Calculated properties

## Li2SrGeTe4 [I-42m]
r2SCAN+rVV10 results
energy of formation: -0.97 eV per atom

## KNbF<sub>6</sub> [Fm-3m, No. 225]
HSE06 results
theoretical band gap: 7.75 eV